Simulation summary

LaTe2S [#63] / r2SCAN+rVV10 / bulk elastic modulus: 48 GPa